compound, symmetry, functional, cell volume V [Å³], number of atoms in the cell
Mo3Co, P4/mmm, EAM (force field), 59.54, 4